First-principles data

orthorhombic MgNiSb [Pnma] by r2SCAN -> D(EF) 0.47 per eV per atom
orthorhombic Zr3AuO [Cmcm] by r2SCAN -> D(EF) 0.65 per eV per atom
tetragonal RuIr5Ga4 [P4/mmm] by r2SCAN -> D(EF) 0.46 per eV per atom
tetragonal La5PdSe4 [I4/mmm] by r2SCAN+rVV10 -> D(EF) 0.69 per eV per atom
cubic MnRh3 [Pm-3m] by r2SCAN -> D(EF) 1.02 per eV per atom
cubic MnCoRhGe [F-43m] by r2SCAN -> D(EF) 0.27 per eV per atom
orthorhombic Y2NiRhAl4 [Amm2] by r2SCAN -> D(EF) 0.57 per eV per atom
rhombohedral Rb8Tl11 [R-3c] by r2SCAN -> D(EF) 0.22 per eV per atom
Li3DySb2 [P-3m1] by r2SCAN -> D(EF) 0.012 per eV per atom
monoclinic CaLa3Ru [Cm] by r2SCAN -> D(EF) 0.89 per eV per atom
cubic ScPtZn2 [Fm-3m] by r2SCAN -> D(EF) 0.32 per eV per atom
tetragonal TaV5Ir2 [P-4m2] by r2SCAN -> D(EF) 0.47 per eV per atom
hexagonal Ba3Sn [P6_3/m] by r2SCAN -> D(EF) 0.57 per eV per atom
orthorhombic La2Au5Zn3 [Ibam] by r2SCAN -> D(EF) 0.49 per eV per atom
tetragonal Nb2GaSb3 [P-4m2] by r2SCAN -> D(EF) 0.25 per eV per atom
hexagonal Na5Np3O12 [P-62m] by r2SCAN+U -> D(EF) 0.36 per eV per atom
Ti2VMo [Fm-3m] by r2SCAN -> D(EF) 0.96 per eV per atom
tetragonal La5AgAu4 [P4/mmm] by r2SCAN -> D(EF) 0.78 per eV per atom
orthorhombic Ca8InGa2 [Immm] by r2SCAN -> D(EF) 0.30 per eV per atom
orthorhombic Zr6TiAl5 [Immm] by r2SCAN -> D(EF) 0.69 per eV per atom
tetragonal Zr2PtGa2 [P4/mbm] by r2SCAN -> D(EF) 0.33 per eV per atom
orthorhombic Ti3Rh [Cmcm] by r2SCAN -> D(EF) 0.62 per eV per atom
tetragonal WPt2Zn [P4/mmm] by r2SCAN -> D(EF) 0.48 per eV per atom
hexagonal Ti6AlP2 [P-62m] by r2SCAN -> D(EF) 0.37 per eV per atom
YbMnSi [Pnma] by r2SCAN -> D(EF) 0.71 per eV per atom
tetragonal Sr10Bi4O3 [I4/mmm] by r2SCAN+rVV10 -> D(EF) 0.37 per eV per atom
trigonal YGa2Ge2 [P-3m1] by r2SCAN -> D(EF) 0.25 per eV per atom
trigonal IrCu6Zn10 [P-31m] by r2SCAN -> D(EF) 0.31 per eV per atom
tetragonal Fe5Pt4 [I4/mmm] by r2SCAN -> D(EF) 0.38 per eV per atom
monoclinic Zr2Mn [C2/m] by r2SCAN -> D(EF) 0.92 per eV per atom
cubic SrFe4P12 [Im-3] by r2SCAN -> D(EF) 0.43 per eV per atom
monoclinic CaZn2Sn2 [P2_1/m] by r2SCAN -> D(EF) 0.15 per eV per atom